Computed values

According to r²SCAN, Hf3CN (10-1) (C2/m) has a work function of 3.4 eV. According to r²SCAN+rVV10, La4SnBiN (Cmcm) has a net spin moment (with spin-orbit coupling) of 1.28 μB per formula unit. At the r²SCAN on a learned potential's paths level, Cu migration by the interstitial mechanism in Cu2CdSiTeSe3 (Cm) (charge: 1, path: the easiest) shows a migration barrier of 0.13 eV. At the r²SCAN level, Zr2AuSb3 (P-4m2) shows an interband ε2 (0.5 eV) of 29, an interband ε2 (0.75 eV) of 33, an interband ε2 (1 eV) of 27, an interband ε2 (1.25 eV) of 18, an interband ε2 (1.5 eV) of 21 and an interband ε2 (2 eV) of 14. At the r²SCAN with HSE06 band edges level, the point defect V_O in Bi3TaO7 (P-1) (2i site at (0.47, 0.38, 0.69)) shows a unpaired electrons (charge +2) of 0.00, a unpaired electrons (charge 0) of 0.00, a unpaired electrons (charge -1) of 1 and a unpaired electrons (charge -2) of 0.00. According to r²SCAN+rVV10, La6BiAs5 (C2/m) (remark: metallic, and in good metals electrons carry most of the heat) has a bulk over shear modulus of 1.63, a longitudinal sound speed of 4.37 km/s, a transverse sound speed of 2.54 km/s, a mean sound speed of 2.82 km/s, a Debye temperature of 268 K and a minimum lattice thermal conductivity of 0.54 W/(m K). At the r²SCAN level, Sc3Co8Al (R3m) shows a mean Bader basin volume (Sc) of 10.5 Å³, a mean Bader basin volume (Co) of 14.7 Å³ and a mean Bader basin volume (Al) of 11.6 Å³. According to r²SCAN, NpFe (Fd-3m) has a mean Bader charge (Np) of 0.24 e and a mean Bader charge (Fe) of -0.24 e. According to r²SCAN+rVV10, ordered Mg0.5Hg0.25Cd0.25S (Pc) has a net magnetic moment of 0.0 μB/atom. At the r²SCAN level, C_O-Hf_Si in α-quartz silica (P3221) (remark: C_O–Hf_Si(-1) has rearranged away from the named sites; C_O–Hf_Si(-2) has rearranged away from the named sites) shows a transition level above valence band (-1/-2) of 4.13 eV. At the r²SCAN level, Ti3Ni12Si (P4/mmm) shows an electrons per atom (filled shells, Ti 3d) of 3.0, a band centre from the Fermi level (filled shells, Ti 3d) of -3.07 eV, an electrons per atom (filled shells, Ni 3d) of 8.9, a band centre from the Fermi level (filled shells, Ni 3d) of -2.38 eV, an electrons per atom (filled shells, Si 3p) of 3.1 and a band centre from the Fermi level (filled shells, Si 3p) of -5.24 eV. At the r²SCAN level, Li3MnU3S8 (R-3m) shows a net magnetic moment of 0.8 μB/atom.